Simulation summary

Task: estimate the PBEsol result for CaRhO3 (space group Cmcm).
Answer: magnetization M 0.00 Bohr magnetons per atom

Q: What does r2SCAN give for Hf4C3N (space group Pm-3m)?
A: The formation energy from the elements is -1.35 eV/atom.